Simulation summary

Crystal; Symmetry; Case; Functional; Result
Ag1 In3 Sb2 Te2; P-4m2, No. 115; -; r2SCANh; "calculated lowest direct bandgap 0.53 eV; density ρ 5.73 g/cm³; energy above the convex hull of competing phases 7 meV atom⁻¹"
Al1 Ta1 V1; Imma, No. 74; -; PBEsol+DMFT at 600 K with a fixed double counting, paramagnetic; "DMFT spectral gap in the paramagnetic state 0.0 eV; DFT+DMFT mass enhancement factor 1.10; Sommerfeld constant per formula unit calculated within DMFT 6.6 mJ/(mol K²); max. local √⟨m_z²⟩ (DMFT) 1.87 μB; largest long-lived local moment of the paramagnet along a single axis from dynamical mean-field theory 0.20 μB"
As1 S2 Sb2; C2/m, No. 12; (10-1) facet, S termination above Sb; r2SCAN+rVV10; mean in-plane tensile surface stress 0.9 N/m
Au1 Te2 Y1; P3m1, No. 156; -; r2SCAN+rVV10; "density ρ 7.40 g/cm³; energy above the convex hull of competing phases 120 meV atom⁻¹; energy of cohesion 4.24 eV atom⁻¹"